Calculated properties

GGA-PBEsol run on InBiO₄ (indium bismuth oxide) [P2/c], fluorine-on-oxygen substitution (F_O) (next to 2 Bi and 1 In), 1 in 16 finished: substitution energy = -1.70 eV
r2SCAN+rVV10 run on Sn₃CuO₄ (tin copper oxide), phosphorus-on-oxygen substitution (P_O) (next to 4 Sn) in a sheet, 1 in 16 (remark: doubtful: it includes the strain energy of another functional's geometry) finished: substitution energy = 5.47 eV
r2SCAN+SOC run on In₆P₂As₃Sb [C2], selenium-on-phosphorus substitution (Se_P) (site 1 of 2), 1 in 6 (remark: doubtful: it includes the strain energy of another functional's geometry) finished: substitution energy = -0.15 eV
DFT-LDA run on fcc Fe [Fm-3m], Ag substituting for Fe, 1 in 27 (remark: doubtful: it includes the strain energy of another functional's geometry) finished: substitution energy = 1.09 eV
GGA-PBEsol run on dibismuth tetroxide [Pnna], germanium-on-bismuth substitution (Ge_Bi) (site 1 of 2), 1 in 16 finished: substitution energy = 0.67 eV
r2SCAN+D3(BJ) run on HfPt₂S₃Se₃ [P3m1], bismuth-on-selenium substitution (Bi_Se) (site 2 of 3), 1 in 12 finished: substitution energy = 2.78 eV
PET-OMat-S (machine-learned potential) run on CrRh₃ intermetallic [Pm3̄m], cadmium-on-rhodium substitution (Cd_Rh), 1 in 24 finished: substitution energy = 1.04 eV
PET-OMAD-S (machine-learned potential) run on Sc₄IrZn₃ intermetallic [P4/mmm], tantalum-on-scandium substitution (Ta_Sc), 1 in 16 finished: substitution energy = 1.28 eV
r²SCAN run on L12 MnNi₃, rhenium-on-nickel substitution (Re_Ni), 1 in 24 (remark: doubtful: it includes the strain energy of another functional's geometry) finished: substitution energy = 1.07 eV
r²SCAN run on Hf2TiPd4As4 [P1], Zr substituting for Hf (15-fold site), 1 in 6 finished: substitution energy = -0.33 eV
DFT-LDA run on YAl₃C₃ (yttrium aluminum carbide) [P6₃/mmc], tin-on-aluminum substitution (Sn_Al) (3-fold site), 1 in 18 (remark: doubtful: it includes the strain energy of another functional's geometry) finished: substitution energy = 2.59 eV
DFT-LDA run on ScTiAl6 [P4/mmm], Ga substituting for Al (next to 8 Al, 2 Sc and 2 Ti), 1 in 24 (remark: doubtful: it includes the strain energy of another functional's geometry) finished: substitution energy = -0.05 eV
GGA-PBEsol run on Ca₂Au₂PSb [P3m1], bismuth-on-antimony substitution (Bi_Sb), 1 in 9 finished: substitution energy = 0.66 eV
SG4 run on Pb7S3Se4 [Cm], Cl substituting for Se (site 1 of 4), 1 in 12 (remark: doubtful: it includes the strain energy of another functional's geometry) finished: substitution energy = -0.16 eV
r²SCAN run on BaCuAlSi₂ (barium copper aluminum silicide) [I4̄m2], zinc-on-silicon substitution (Zn_Si), 1 in 10 finished: substitution energy = 0.04 eV
SevenNet-l3i5+D3(BJ) (machine-learned potential) run on cadmium diiodide [P3̄m1], indium-on-cadmium substitution (In_Cd) (site 3 of 3), 1 in 12 finished: substitution energy = 0.21 eV